When the (010) surface of C5H10N7NaO2 (space group P-1) (ending in H (out of CH) over CN, H, half a plane of N, C, CH, H, N, H, C, C (out of CH) and H) is calculated with r²SCAN+rVV10, the tensile surface stress averaged over directions is 0.0 N/m.
We ran r2SCAN meta-GGA on the (10-10) facet of anti-CdI2-type Ti2O (outermost layer half a plane of O, subsurface Ti) and found that its tensile surface stress averaged over directions is 1.6 N/m.